Simulation summary

PBE predicts that orthorhombic Na4SnSb3 [Pmm2] (wavelength: 633, thickness: 10) has a CIELAB yellow-blue coordinate b* of 9, a C*_ab of 10, a planar-surface α_s of 43 %, a visible light transmittance of a 10 nm thick film of 42 % and a width of the spectral range with hyperbolic behavior of 0.88 eV.